Calculations on Pr₁₂Ni₆Cd [Im-3, cubic] with r2SCAN+rVV10 (remark: 4f moments left out) yield a magnetic moment of 0.00 μB per formula unit.
Calculations on CoAlB [Pmmm, orthorhombic] with r2SCAN meta-GGA yield a net moment per formula unit of 0.00 μB.
Calculations on Cs₂Eu₂PAs [P4mm, tetragonal] with HSE06 hybrid DFT (remark: another spin order may be lower) yield a total spin moment of 14.00 μB/formula unit.
With r2SCAN meta-GGA, we obtain for La₆NiAg₂ [P2₁/c, monoclinic] a total magnetic moment of 1.28 μB/formula unit.
Calculations on CoCrO2(OH)2 [Pmc21] with r2SCAN+U+rVV10 yield a total spin moment of 0.00 μB/formula unit.
Calculations on ZrVS₃Se [Pm, monoclinic] with r2SCAN meta-GGA (remark: another spin order may be lower) yield a magnetic moment of 1.02 μB per formula unit.
Calculations on Sm2DyAu3Sb4 [I-42d] with r2SCAN meta-GGA (remark: 4f moments left out) yield a net magnetic moment of 0.00 μB per formula unit.
Calculations on Sn2VS3Te3 [P3m1] with SCAN (remark: another spin order may be lower) yield a total spin moment of 1.33 μB per formula unit.
With r2SCAN meta-GGA, we obtain for ZrTi₅Sn₃ [P6₃/mcm, hexagonal] a net magnetic moment per formula unit of 0.00 μB.
Calculations on YTiS [P4/nmm, tetragonal] with rSCAN (remark: another spin order may be lower) yield a net magnetic moment of 0.85 μB per formula unit.
Calculations on Al₅Si [P4/mmm, tetragonal] with r2SCAN meta-GGA yield a magnetic moment of 0.00 μB/formula unit.
Calculations on Hg₃(SeO₄)(TeO₃)₂ [P2₁, monoclinic] with r2SCAN+rVV10 yield a total magnetic moment of 0.00 μB/formula unit.
Calculations on SnGe₂ [Cmcm, orthorhombic] with r2SCAN meta-GGA yield a net magnetic moment per formula unit of 0.00 μB.
Calculations on NdHg₃ [Pm-3m, cubic] with DFT (PBE) (remark: 4f moments left out) yield a total spin moment of 0.00 μB per formula unit.
With DFT (PBEsol), we obtain for half-Heusler NiMnSb [F-43m] a total magnetic moment per formula unit of 4.00 μB.
With HSE06+D3, we obtain for BiCdO₂Cl [Pnma, orthorhombic] a total magnetic moment per formula unit of 0.00 μB.
Calculations on IrCo₂Al₂Ga [I4/mmm, tetragonal] with DFT (PBEsol) yield a magnetic moment of 0.32 μB/formula unit.
Calculations on CoNi5 [Cmmm] with r2SCAN meta-GGA yield a net moment per formula unit of 5.42 μB.
Calculations on Ba₃₂Ti₇SiN₃₂ [P1, triclinic] with r2SCANh yield a total magnetic moment of 0.00 μB per formula unit.
Calculations on ScOsB₂ [Pnma, orthorhombic] with r2SCAN meta-GGA yield a magnetic moment per formula unit of 0.00 μB.
Calculations on alpha-V₂O₅ [Pmmn, orthorhombic] with r2SCAN+U yield a magnetic moment of 0.00 μB/formula unit.
Calculations on CsAgNiF₆ [F222, orthorhombic] with r2SCAN+U yield a net magnetic moment per formula unit of 0.00 μB.
With DFT (PBEsol), we obtain for Mn3Cd11 [C2/m] (remark: another spin order may be lower) a net moment of 10.83 μB per formula unit.
Calculations on MnCuZnP₂ [P1, triclinic] with r2SCAN+rVV10 yield a magnetic moment of 0.00 μB/formula unit.